When VTaSe4 [P-6m2] (-0.8% biaxial strain in the (0001) plane) is calculated with PBE+D3(BJ), the theoretical bandgap energy is 0.00 eV.
When RbBiTe2 [R-3m] is calculated with r2SCAN, the density ρ is 5.82 g/cc and the cohesive energy of the solid is 2.62 eV/atom.